HSE06 + spin-orbit coupling run on monoclinic indium digermanate, electrons in the conduction band finished: Seebeck coefficient S at T = 900 K and doping concentration 1e+18 cm⁻³ = -474 uV/K, Seebeck coefficient S at T = 900 K and doping concentration 1e+19 cm⁻³ = -280 uV/K, Seebeck coefficient S at T = 900 K and doping concentration 1e+20 cm⁻³ = -112 uV/K
r2SCAN run on Ti-Fe-Ru compound Ti₄FeRu (Amm2) finished: DOS at E_F = 0.72 per eV per atom
r2SCAN run on defect chalcopyrite mercury gallium sulfide (I4̄), for T = 300 K finished: lattice thermal conductivity along the a axis = 2.4 W/(m K), lattice thermal conductivity along [010] = 2.4 W/(m K), κ_ph ∥ c = 2.3 W/(m K)
r2SCAN run on La₂HfSe₅ (lanthanum hafnium selenide) (Pnma) finished: incompressibility = 69 GPa
r2SCAN run on Zr-Ru-Al compound Zr₂RuAl₃ (P6₃/mmc) finished: Zr 4d orbital occupancy per atom = 3.0, band center ε_4d − E_F of occupied Zr states = -1.86 eV, Ru 4d orbital occupancy per atom = 7.4, band center ε_4d − E_F of occupied Ru states = -2.50 eV, Al 3p orbital occupancy per atom = 2.3, band center ε_3p − E_F of occupied Al states = -3.32 eV
r2SCAN run on Sc-Ir-Bi compound Sc₅Ir₂Bi (I4/mcm) finished: computed E_g = 0.00 eV
r2SCAN+rVV10 shifted to the HSE06 gap run on C₁₁H₇ClFN₃O (P1̄) finished: zero-frequency electronic refractive index = 1.81, high-frequency dielectric constant = 3.29, optical constant n at 589 nm = 1.87, double refraction at long wavelengths = 0.553, birefringence at 589 nm = 0.620, ν_d = 21
r2SCAN run on ScSbO₃ (R3m) finished: volume = 14.8 Å³ per atom